Crystal & Space group & Case & Functional & Remark & Result \\
\hline
HfNi₂Cu & I4̄m2, #119 & - & r²SCAN & doubtful & c-axis unscreened plasma energy 3.573 eV \\
TiAgCu & I4mm, #107 & on the lattice of ZrAgCu & GGA-PBEsol & - & c-axis unscreened plasma energy 2.246 eV; bulk resistivity × MFP, directional mean 20.88 10⁻¹⁶ Ω m²; resistivity–mean free path product in the basal plane 18.13 10⁻¹⁶ Ω m²; ρ0 × λ (∥ c) 29.98 10⁻¹⁶ Ω m² \\